Calculations on lithium nitridotungstate (Li6WN4) [P42/nmc, tetragonal] with DFT-r2SCAN yield a formation energy of -0.9 eV per atom.
With DFT-r2SCAN, we obtain for MgGaAlGe [Pm, monoclinic] a ρλ along the worst axis of 22.6 ×10⁻¹⁶ Ω m².
Calculations on NdEr3S6 [P21/m, monoclinic] with DFT-r2SCAN yield a mean atoms-in-molecules (AIM) charge on Nd of 1.97 e, a mean atoms-in-molecules (AIM) charge on Er of 1.98 e and a mean atoms-in-molecules (AIM) charge on S of -1.32 e.
Calculations on Sr2Eu2SnF10 [I4/mmm, tetragonal] with DFT-r2SCAN yield an unscreened plasma frequency of 0.72 eV, a root mean square (RMS) electron velocity on the Fermi surface of 1.18 ×10⁵ m/s, a ρ_0 × λ of 252 ×10⁻¹⁶ Ω m², a minimum plasma energy ħω_p of 0.10 eV, a largest principal plasma frequency of 0.88 eV and a resistivity × MFP along the best axis of 169 ×10⁻¹⁶ Ω m².
With r2SCAN+D4, we obtain for scheelite-type barium molybdate(VI) [I41/a, tetragonal] a second-order elastic constant C33 of 87.9 GPa, a second-order elastic constant C44 of 29.4 GPa and a second-order elastic constant C66 of 35.8 GPa.
With DFT-r2SCAN, we obtain for double perovskite neodymium magnesium titanate a bulk elastic modulus of 167 GPa.
With DFT-PBEsol, we obtain for FrMnSb [P4/nmm, tetragonal] a lowest zone-center optical phonon frequency (negative if imaginary) of 38.07 1/cm.
With PET-OMAD-S+D3(BJ) (machine-learned potential), we obtain for In3GaSe4 [R3m] (+3% biaxial strain in the (0001) plane) a volume per atom of 27 Å³ per atom.
Calculations on Ca2MgSn [P4/mmm] with DFT-r2SCAN yield an Im ε_inter at ħω = 3 eV of 10 and an Im ε_inter at ħω = 5 eV of 4.0.
Calculations on CaSeF6 [R-3, rhombohedral] with DFT-HSE06 yield a calculated bandgap of 6.0 eV.
With r2SCAN+U, we obtain for Ba4CoRe2O12 [R-3m] (at 600 K) a percentage ratio of third-order to harmonic forces under classical thermal sampling of 23, a Γ_4ph as a percentage of Γ_total for heat-carrying phonons of 13 and a wave-like tunneling share of κ_L in percent of 29.
Calculations on Li2HgBr2I2 [P1, triclinic] with HSE03+SOC yield a lowest zone-center optical phonon frequency (negative if imaginary) of 33.89 1/cm.
With r2SCAN+U, we obtain for Na2CrMoO4 [P2/m] an energy above hull (E_hull) of 13 meV atom⁻¹ and a mass density of 4.89 g/cm3.
With DFT-HSE06, we obtain for cubic CdS(110)/CuInSe2(110) a valence band offset (film relative to the substrate) of -1.22 eV. When the interface of CdS with CuInSe2 is measured, the valence band offset is 0.8 eV (CuInSe2's edge is the higher, polycrystal, Cu-poor film surface, chemical bath deposited CdS, S/Se intermixing, photoelectron spectroscopy).
Calculations on K2AgCaBr5 [Cmc21, orthorhombic] with r2SCAN+rVV10 yield a formation energy of -1.8 eV per atom.
With DFT-HSE06, we obtain for PaTiCl6 [C2/m, monoclinic] a calculated bandgap of 2.2 eV.